According to r²SCAN, Mn5Fe3 in #65 has a plasma frequency of 2.95 eV, a rms Fermi velocity of 2.82 ×10⁵ m/s, a resistivity times mean free path of 18.9 ×10⁻¹⁶ Ω m², a lowest plasma frequency of 2.55 eV, a highest plasma frequency of 3.53 eV and a resistivity times mean free path along best axis of 12.5 ×10⁻¹⁶ Ω m². According to r²SCAN, TmRuF7 in #11 has a nearest neighbours (Ru–F) of 1.86 Å and a nearest neighbours (Tm–F) of 2.11 Å. At the r²SCAN level, La6RuPt2 in P21/c shows a states at the Fermi level of 1.00 per eV per atom. According to r2SCAN with HSE06 band edges, S-site As in AgCu2PS4 in #31 (4b position, fractional coordinates 0.22, 0.66, 0.63) has a unpaired electrons (charge 0) of 1 and a unpaired electrons (charge -1) of 0.00. According to r²SCAN, Y3Co3Si7 in #38 (remark: metallic, and in good metals electrons carry most of the heat) has an electronic thermal conductivity by Wiedemann Franz at 300 K of 9.7 W/(m K), a bulk over shear modulus of 2.08, a longitudinal sound speed of 6.51 km/s, a transverse sound speed of 3.53 km/s, a mean sound speed of 3.94 km/s, a Debye temperature of 467 K and a minimum lattice thermal conductivity of 1.2 W/(m K). According to r2SCAN+rVV10, Li2B2Se5 in #15 has a net moment of 0.0 μB/atom. At the HSE level, B2 potassium fluoride(110) surface (t_film = 6.7 Å) shows a computed band gap of 6.2 eV. When bulk KF (NaCl structure, Fm-3m) is measured, the band gap is 10.72 eV. At the r²SCAN level, Ca5(PO4)3 in #176 shows an absorption of a small sphere in water (400 to 700 nm) of 4.1 μm²/μm³ and an absorption of a small sphere in water (700 to 1350 nm) of 0.73 μm²/μm³. At the r2SCAN+rVV10 level, Ba4InI2Br in #10 shows a resistivity times mean free path along worst axis of 62.8 ×10⁻¹⁶ Ω m². At the r2SCAN + SOC level, SrAg2GeSe4 in I222 (remark: The undoped crystal's own electrons and holes change the coefficient by 10 μV/K or more up to 10¹⁹ per cm³ at 600 K and up to 10¹⁹ at 900 K, and the second set's often at heavier doping and lower temperature too. Those values hang on the gap, and on giving electrons and holes the same relaxation time. r2SCAN usually makes a gap too narrow. HSE06 gives these bands a gap of 0.73 eV) shows a undoped Seebeck coefficient (300 K) of 22 μV/K, a undoped Seebeck coefficient (600 K) of -5 μV/K and a undoped Seebeck coefficient (900 K) of -6 μV/K. According to HSE, Li2PbThS4 in #10 has a computed least direct gap of 2.45 eV, a computed band gap with spin-orbit coupling of 2.14 eV and a computed least direct gap with spin-orbit coupling of 2.43 eV. At the r2SCAN+rVV10 level, C15 HfMo2(111)/fluorite-type PrH2(111) shows a work of separation of 2.37 J/m², a shortest distance across of 1.90 Å and a contact potential of 2.05 eV.